[r²SCAN] As2O6TbTl3 in P-3m1, #164: m_e* in the ab plane = 2.3 mₑ, conduction-band effective mass along c = 3.4 mₑ
[r2SCAN+rVV10] CrRbSe2 in R-3m, #166: m_e* in the ab plane = 0.40 mₑ, conduction-band effective mass along c = 0.79 mₑ